Computed values

Within r2SCAN+rVV10, non-crystalline Si36.5Al2.9Ca2.5O13.9N44.1 (remark: a learned potential made the glass) is found to have a density ρ of 2.951 g/cm^3, a Young's modulus of 200.036 GPa, a cation coordination number (mean) of 4.131, an average distance between bonded atoms of 1.799 Å and a formation energy of -1.514 eV per atom.
Within DFT-r2SCAN, monoclinic Co2CuPtTi2Si6 (Pm) is found to have a density ρ of 5.962 g/cm^3, a mean distance to the closest neighbouring atom of 2.325 Å, an a of 6.231 Å, a lattice constant b of 3.629 Å, a length of lattice vector c of 8.160 Å and an angle between the a and c axes of the conventional cell of 104.7 deg.
rhombohedral Rb2HgP (R-3m) was studied in r2SCAN+rVV10, where its density ρ equals 4.77 g/cm^3, its energy above the convex hull of competing phases equals 30 meV per atom and its cohesive energy equals 1.88 eV per atom.
Within DFT-r2SCAN, orthorhombic V3AsN (Cmcm) is found to have a density ρ of 6.62 g/cm^3, an energy above the convex hull of competing phases of 61 meV per atom, a cohesive energy of 5.19 eV per atom and a density of states at the Fermi level of 0.60 per eV per atom.
Within DFT-r2SCAN, monoclinic BePbPSb (Cc) is found to have a density ρ of 6.183 g/cm^3, a mean distance to the closest neighbouring atom of 2.371 Å, an a of 8.263 Å, a lattice constant b of 8.272 Å, a length of lattice vector c of 7.069 Å and an angle between the a and c axes of the conventional cell of 124.9 deg.
tetragonal ordered Sc0.5Ga0.5N (P4mm) was studied in DFT-HSE06, where its density ρ equals 5.684 g/cm^3, its mean distance to the closest neighbouring atom equals 2.095 Å, its a equals 3.115 Å, its length of lattice vector c equals 12.89 Å and its ⟨dNN⟩ (Ga site, 6-fold coordination) equals 2.167 Å.
Within DFT-r2SCAN, monoclinic Sr2CoPd2Si (C2/m) is found to have a density ρ of 6.76 g/cm^3, an energy above the convex hull of competing phases of 246 meV per atom, a cohesive energy of 3.91 eV per atom and a density of states at the Fermi level of 0.44 per eV per atom.
amorphous Zn57Mg28W8Ga7 oxide was studied in r2SCAN+rVV10 (remark: a learned potential made the glass), where its density ρ equals 5.273 g/cm^3, its Young's modulus equals 101.661 GPa, its cation coordination number (mean) equals 4.442, its average distance between bonded atoms equals 1.975 Å and its formation energy equals -2.039 eV per atom.